{"compound": "Nb₂Fe₇", "space_group": "Fmmm, #69", "method": "PBEsol+DMFT", "electronic specific heat coefficient [mJ/(mol K²)]": 116.46}
{"compound": "Zr₃Ni₂AuAl₃", "space_group": "P-62m, #189", "method": "r²SCAN", "E_above_hull [meV/atom]": 61, "atomization energy per atom [eV atom⁻¹]": 5.15, "total DOS at the Fermi energy [per eV per atom]": 0.48, "Sommerfeld constant without mass enhancement [mJ/(mol K²)]": 10.26, "D_calc [g/cm3]": 7.34, "formation enthalpy with spin-orbit coupling [eV atom⁻¹]": -0.653}
{"compound": "Ag₃Cu₃P₂S₈", "space_group": "P1, #1", "method": "r²SCAN", "entropy of lattice vibrations at 50 K [J/(mol K)]": 86, "entropy of lattice vibrations at 100 K [J/(mol K)]": 202, "entropy of lattice vibrations at 200 K [J/(mol K)]": 389, "entropy of lattice vibrations at 298 K [J/(mol K)]": 525, "entropy of lattice vibrations at 600 K [J/(mol K)]": 786, "entropy of lattice vibrations at 1000 K [J/(mol K)]": 986}
{"compound": "SrI₂", "space_group": "Pnma, #62", "method": "r2SCAN+rVV10", "entropy of lattice vibrations at 50 K [J/(mol K)]": 34.8, "entropy of lattice vibrations at 100 K [J/(mol K)]": 75.6, "entropy of lattice vibrations at 200 K [J/(mol K)]": 123.9, "entropy of lattice vibrations at 298 K [J/(mol K)]": 153.3, "entropy of lattice vibrations at 600 K [J/(mol K)]": 205.2, "entropy of lattice vibrations at 1000 K [J/(mol K)]": 243.3, "measured": "SrI2 (Pbca): standard entropy = 159.12 J/(mol K) (single crystal, 298.15 K, low-temperature calorimetry)"}
{"compound": "Ag₃ZnAl₃", "space_group": "R3m, #160", "method": "r²SCAN", "E_above_hull [meV/atom]": 86, "atomization energy per atom [eV atom⁻¹]": 2.93, "total DOS at the Fermi energy [per eV per atom]": 0.21, "Sommerfeld constant without mass enhancement [mJ/(mol K²)]": 3.43, "D_calc [g/cm3]": 6.51}
{"compound": "Pd₂Au₂In₃", "space_group": "Cmmm, #65", "method": "r²SCAN", "E_above_hull [meV/atom]": 75, "atomization energy per atom [eV atom⁻¹]": 3.52, "total DOS at the Fermi energy [per eV per atom]": 0.32, "Sommerfeld constant without mass enhancement [mJ/(mol K²)]": 5.32, "D_calc [g/cm3]": 12.15, "formation enthalpy with spin-orbit coupling [eV atom⁻¹]": -0.343}
{"compound": "Heusler LiNi₂Ge", "space_group": "Fm-3m, #225", "method": "r²SCAN", "E_above_hull [meV/atom]": 6, "atomization energy per atom [eV atom⁻¹]": 4.01, "total DOS at the Fermi energy [per eV per atom]": 0.59, "Sommerfeld constant without mass enhancement [mJ/(mol K²)]": 5.56, "D_calc [g/cm3]": 7.38}
{"compound": "Y3Au7Sn3", "space_group": "P63/m", "method": "r²SCAN", "E_above_hull [meV/atom]": 11, "atomization energy per atom [eV atom⁻¹]": 4.24, "total DOS at the Fermi energy [per eV per atom]": 0.38, "Sommerfeld constant without mass enhancement [mJ/(mol K²)]": 11.6, "D_calc [g/cm3]": 12.03, "formation enthalpy with spin-orbit coupling [eV atom⁻¹]": -0.705}
{"compound": "Pt₉In₂Sn", "space_group": "P4/mmm, #123", "method": "r²SCAN", "E_above_hull [meV/atom]": 2, "atomization energy per atom [eV atom⁻¹]": 5.36, "total DOS at the Fermi energy [per eV per atom]": 0.65, "Sommerfeld constant without mass enhancement [mJ/(mol K²)]": 18.2, "D_calc [g/cm3]": 17.97, "formation enthalpy with spin-orbit coupling [eV atom⁻¹]": -0.395}
{"compound": "Ba₄ScPu₃O₁₂", "space_group": "Im-3m, #229", "method": "r²SCAN", "E_above_hull [meV/atom]": 37, "atomization energy per atom [eV atom⁻¹]": 6.12, "total DOS at the Fermi energy [per eV per atom]": 0.17, "Sommerfeld constant without mass enhancement [mJ/(mol K²)]": 7.8, "D_calc [g/cm3]": 7.81, "formation enthalpy with spin-orbit coupling [eV atom⁻¹]": -3.358}
{"compound": "CaAl₂S₄", "space_group": "I422, #97", "method": "PET-OMAD-S (machine-learned potential)", "lowest Γ-point phonon frequency excluding acoustic modes (imaginary reported as negative) [cm-1]": 75.52, "average linear thermal expansion coefficient at 300 K [ppm/K]": 18.00, "basal-plane linear expansion coefficient α_⊥ at 300 K [ppm/K]": 22.17, "linear thermal expansivity along c at 300 K [ppm/K]": 9.653, "macroscopic Grüneisen parameter at 300 K": 1.255, "C_p at 300 K [J/(mol K)]": 155.19}
{"compound": "CrSnTe₃", "space_group": "P2₁/m, #11", "method": "r2SCAN+rVV10", "E_above_hull [meV/atom]": 24, "atomization energy per atom [eV atom⁻¹]": 3.27, "total DOS at the Fermi energy [per eV per atom]": 0.37, "Sommerfeld constant without mass enhancement [mJ/(mol K²)]": 4.30, "D_calc [g/cm3]": 6.33, "formation enthalpy with spin-orbit coupling [eV atom⁻¹]": -0.320}
{"compound": "V₃Zn₃Al", "space_group": "P6₃/m, #176", "method": "r²SCAN", "atomization energy per atom [eV atom⁻¹]": 3.26, "total DOS at the Fermi energy [per eV per atom]": 0.59, "Sommerfeld constant without mass enhancement [mJ/(mol K²)]": 9.73, "D_calc [g/cm3]": 6.35}
{"compound": "Hf₃PdN", "space_group": "Cmcm, #63", "method": "r²SCAN", "E_above_hull [meV/atom]": 0.0, "atomization energy per atom [eV atom⁻¹]": 6.74, "total DOS at the Fermi energy [per eV per atom]": 0.43, "Sommerfeld constant without mass enhancement [mJ/(mol K²)]": 5.10, "D_calc [g/cm3]": 13.25, "formation enthalpy with spin-orbit coupling [eV atom⁻¹]": -1.149}
{"compound": "ScCuGa2", "space_group": "Cmcm", "method": "r²SCAN", "E_above_hull [meV/atom]": 44, "atomization energy per atom [eV atom⁻¹]": 3.87, "total DOS at the Fermi energy [per eV per atom]": 0.43, "Sommerfeld constant without mass enhancement [mJ/(mol K²)]": 4.08, "D_calc [g/cm3]": 6.27}
{"compound": "NbSn₃S₂Se₆", "space_group": "P2/m, #10", "method": "PBEsol+DMFT", "electronic specific heat coefficient [mJ/(mol K²)]": 5.75}
{"compound": "YPdIn", "space_group": "P-62m", "method": "r²SCAN", "entropy of lattice vibrations at 50 K [J/(mol K)]": 17.4, "entropy of lattice vibrations at 100 K [J/(mol K)]": 50.7, "entropy of lattice vibrations at 200 K [J/(mol K)]": 96.3, "entropy of lattice vibrations at 298 K [J/(mol K)]": 125.1, "entropy of lattice vibrations at 600 K [J/(mol K)]": 176.4, "entropy of lattice vibrations at 1000 K [J/(mol K)]": 214.5}
{"compound": "YSc₅Rh₆", "space_group": "Cmmm, #65", "method": "r²SCAN", "E_above_hull [meV/atom]": 21, "atomization energy per atom [eV atom⁻¹]": 5.76, "total DOS at the Fermi energy [per eV per atom]": 0.30, "Sommerfeld constant without mass enhancement [mJ/(mol K²)]": 8.5, "D_calc [g/cm3]": 7.53}
{"compound": "Hf2Ni5Ir", "space_group": "Pbam", "method": "r²SCAN", "E_above_hull [meV/atom]": 9, "atomization energy per atom [eV atom⁻¹]": 5.94, "total DOS at the Fermi energy [per eV per atom]": 0.53, "Sommerfeld constant without mass enhancement [mJ/(mol K²)]": 10.00, "D_calc [g/cm3]": 13.33, "formation enthalpy with spin-orbit coupling [eV atom⁻¹]": -0.554}
{"compound": "Zr₂BCl₂", "space_group": "R-3m, #166", "method": "r2SCAN+rVV10", "E_above_hull [meV/atom]": 0.0, "atomization energy per atom [eV atom⁻¹]": 5.84, "total DOS at the Fermi energy [per eV per atom]": 0.23, "Sommerfeld constant without mass enhancement [mJ/(mol K²)]": 2.65, "D_calc [g/cm3]": 4.57}
{"compound": "FeCoSi", "space_group": "Pnma, #62", "method": "PBEsol+DMFT", "electronic specific heat coefficient [mJ/(mol K²)]": 19.902}
{"compound": "Zn₃NiTe₅", "space_group": "P3, #143", "method": "PET-OMat, harmonic, on a structure that the potential relaxed and DFT didn't", "upper-to-lower edge frequency ratio of the lowest phonon band gap (machine-learning potential, 1 if no gap)": 1.04, "zero-point vibrational energy (ZPVE) from a machine-learning interatomic potential [meV/atom]": 22.0, "vibrational entropy at 298 K from a machine-learning potential [J/(mol K)]": 385.2}
{"compound": "Pd₃AgGa₂", "space_group": "P4/mmm, #123", "method": "r²SCAN", "E_above_hull [meV/atom]": 49, "atomization energy per atom [eV atom⁻¹]": 3.97, "total DOS at the Fermi energy [per eV per atom]": 0.29, "Sommerfeld constant without mass enhancement [mJ/(mol K²)]": 4.14, "D_calc [g/cm3]": 10.46}
{"compound": "Ba₆PdPt₂Ag", "space_group": "R3, #146", "method": "r²SCAN", "E_above_hull [meV/atom]": 62, "atomization energy per atom [eV atom⁻¹]": 3.60, "total DOS at the Fermi energy [per eV per atom]": 0.65, "Sommerfeld constant without mass enhancement [mJ/(mol K²)]": 15.3, "D_calc [g/cm3]": 5.77, "formation enthalpy with spin-orbit coupling [eV atom⁻¹]": -0.511}
{"compound": "Pt₈Al", "system": "(100) thin film, about 8 Å thick ({110} on the underlying cubic axes), with Pd for the outermost Pt", "method": "PBEsol+DMFT", "electronic specific heat coefficient [mJ/(mol K²)]": 25.848}
{"compound": "cubic perovskite RbMgF₃", "space_group": "Pm-3m, #221", "method": "r²SCAN", "heat capacity at 50 K and constant volume [J/(mol K)]": 18.5, "heat capacity at 100 K and constant volume [J/(mol K)]": 53.5, "heat capacity at 200 K and constant volume [J/(mol K)]": 94.0, "heat capacity at 298 K and constant volume [J/(mol K)]": 109.0, "heat capacity at 600 K and constant volume [J/(mol K)]": 120.5, "heat capacity at 1000 K and constant volume [J/(mol K)]": 123.0}
{"compound": "Zr2NiP2", "space_group": "P63/mmc", "system": "(10-10) surface, 6.5 Å film", "method": "PBEsol+DMFT", "electronic specific heat coefficient [mJ/(mol K²)]": 5.415}
{"compound": "Fe₂Te₃", "space_group": "R-3, #148", "method": "PBEsol+DMFT", "electronic specific heat coefficient [mJ/(mol K²)]": 33.820}
{"compound": "TaNbFe₄Pt₂", "space_group": "P4/mmm, #123", "system": "2 + 2 superlattice", "method": "PBEsol+DMFT", "electronic specific heat coefficient [mJ/(mol K²)]": 60.152}
{"compound": "Mg4Pt3", "space_group": "R-3m", "method": "r²SCAN", "E_above_hull [meV/atom]": 41, "atomization energy per atom [eV atom⁻¹]": 4.22, "total DOS at the Fermi energy [per eV per atom]": 0.30, "Sommerfeld constant without mass enhancement [mJ/(mol K²)]": 4.97, "D_calc [g/cm3]": 9.31, "formation enthalpy with spin-orbit coupling [eV atom⁻¹]": -0.766}
{"compound": "Sc3Ir4Sn", "space_group": "R-3m", "method": "r²SCAN", "heat capacity at 50 K and constant volume [J/(mol K)]": 62.4, "heat capacity at 100 K and constant volume [J/(mol K)]": 128.0, "heat capacity at 200 K and constant volume [J/(mol K)]": 174.4, "heat capacity at 298 K and constant volume [J/(mol K)]": 187.2, "heat capacity at 600 K and constant volume [J/(mol K)]": 196.8, "heat capacity at 1000 K and constant volume [J/(mol K)]": 198.4}
{"compound": "SrFeNiAs2", "space_group": "I-4m2", "method": "r²SCAN", "E_above_hull [meV/atom]": 0.0, "atomization energy per atom [eV atom⁻¹]": 4.06, "total DOS at the Fermi energy [per eV per atom]": 0.47, "Sommerfeld constant without mass enhancement [mJ/(mol K²)]": 5.55, "D_calc [g/cm3]": 6.16}